Simulation summary

[r2SCAN] YScO4 (space group Cm), under biaxial strain of -1% in the (010) plane: longest distance from Y to its first shell of neighbours = 2.368 Å, strain normal to the (010) plane = 1.178 %